| compound | symmetry | functional | remark | result |
|---|---|---|---|---|
| hafnium titanium nitride (HfTiN$_{2}$) | P4/mmm | r²SCAN | - | volume of the conventional unit cell 42.56 Å³; number of formula units Z 1 |
| AlF$_{4}$OSb | Cc | r²SCAN | - | unit cell volume (28 atoms) 403.2 Å³; volume per atom 14.40 Å³ |
| Pd-Pt-Zn compound Pd$_{5}$PtZn$_{4}$ | P4/mmm | r²SCAN | - | unit-cell volume 141.4 Å³; number of formula units Z 1 |
| Mo-Fe-Pt-Ni compound MoFePtNi | P4mm | GGA-PBE | - | cell volume V (Z = 1) 54.24 Å³ |
| cadmium zinc telluride (Cd$_{3}$ZnTe$_{4}$) | Pm | Stillinger-Weber (force field) | - | conventional cell volume 260.0 Å³; number of formula units Z 1; volume per atom 32.50 Å³ |
| NbN | Fm-3m | PET-OMat-S (machine-learned potential) | - | unit-cell volume 88.44 Å³; number of formula units Z 4 |
| delafossite AgScO2 | R-3m | GGA-PBE | - | unit-cell volume (hexagonal axes) 170.1 Å³; number of formula units Z 3 |
| hafnium zirconium carbide (Hf$_{2}$ZrC$_{3}$) | P$\bar{3}$m1 | GGA-PBEsol | - | conventional cell volume 74.30 Å³; number of formula units Z 1 |
| Cu$_{2}$GePY | I4mm | r²SCAN | - | volume of the conventional unit cell (10 atoms) 159.3 Å³ |
| Ag3BiGa2Se6 | I-4 | r²SCAN | - | conventional cell volume 1302 Å³; number of atoms in the cell 48 |
| SnSe | Cmmm | r2SCAN+rVV10 | - | volume of the conventional unit cell 316.8 Å³; number of atoms in the cell 12; volume per atom 26.40 Å³ |
| tantalum hafnium carbide (TaHfC$_{2}$) | P6$_{3}$mc | PET-MAD-S 1.6 (machine-learned potential) | doubtful: it relaxed to a cell whose proportions differ from the given one's by over 8% | unit cell volume (Z = 2) 118.5 Å³; volume per atom 14.82 Å³ |
| fluorite-type O$_{2}$Sn | - | TM | - | volume of the conventional unit cell 132.9 Å³; number of atoms in the cell 12 |
| BiF$_{7}$Si | P2$_{1}$ | r²SCAN | - | volume of the conventional unit cell (Z = 2) 237.2 Å³; volume per atom 13.18 Å³ |
| LaNO$_{4}$Th$_{2}$ | R3m | r²SCAN | - | unit cell volume (hexagonal axes, Z = 3) 376.1 Å³; volume per atom 15.67 Å³ |
| Pd-Hg-In compound Pd$_{4}$HgIn$_{3}$ | P4/mmm | GGA-PBEsol | - | volume of the conventional unit cell (Z = 1) 136.7 Å³ |
| Zr2Ni3 | Cmce | r²SCAN | - | unit cell volume (20 atoms) 303.6 Å³ |
| barium molybdenum sulfide (Ba$_{3}$MoS$_{6}$) | P$\bar{1}$ | r²SCAN | - | volume of the unit cell (Z = 2) 643.0 Å³ |
| Co$_{2}$GeSi | P2$_{1}$ | PET-OMat-S (machine-learned potential) | - | unit cell volume 93.35 Å³; number of formula units Z 2; volume per atom 11.67 Å³ |
| NaAu4Sb2 | R-3m | PET-OMAD-S (machine-learned potential) | - | cell volume (hexagonal axes) 455.4 Å³; number of atoms in the cell 21; volume per atom 21.69 Å³ |
| Ti-W-Ru compound Ti$_{2}$WRu | P4/mmm | GGA-PBEsol | - | volume of the conventional unit cell 59.25 Å³; number of formula units Z 1 |
| S$_{2}$SeTeZn$_{4}$ | R3m | GGA-PBEsol | - | cell volume (hexagonal axes) 541.9 Å³; number of formula units Z 3 |
| magnesium zinc mercury selenide (MgZn$_{2}$HgSe$_{4}$) | Aem2 | PET-OMAD-S (machine-learned potential) | - | unit cell volume 791.5 Å³; number of formula units Z 4 |
| barium scandium oxide (Ba$_{4}$Sc$_{3}$O$_{10}$) | I4/mmm | r²SCAN | - | conventional cell volume (Z = 2) 524.3 Å³ |
| aluminum indium nitride (AlInN$_{2}$) | P4/mmm | PET-MAD-S 1.6 (machine-learned potential) | - | cell volume V 42.51 Å³; number of formula units Z 1 |
| MgNOY | Pmc2$_{1}$ | BEEF-vdW | - | unit cell volume 118.1 Å³; number of formula units Z 2 |
| Nb-Ir-Zn compound Nb$_{3}$Ir$_{4}$Zn | P4/mmm | r²SCAN | - | volume of the unit cell 122.5 Å³; number of formula units Z 1; volume per atom 15.31 Å³ |
| O$_{2}$Si | C2 | DFT-LDA | - | unit cell volume 320.5 Å³; number of atoms in the cell 24 |
| tin platinum oxide (SnPt$_{2}$O$_{6}$) | C2/m | SevenNet-l3i5+D3(BJ) (machine-learned potential) | - | conventional cell volume 228.6 Å³; number of atoms in the cell 18 |
| Li-Nb-Co-Al compound LiNbCoAl | F$\bar{4}$3m | r²SCAN | - | unit cell volume 207.1 Å³; number of formula units Z 4 |
| MgPb$_{3}$S$_{2}$SeTe | I4mm | r²SCAN | - | cell volume V 904.5 Å³; number of atoms in the cell 32 |
| (C2H6O)2(Br2) | C2 | r2SCAN+D4 | - | unit-cell volume (40 atoms) 424.0 Å³ |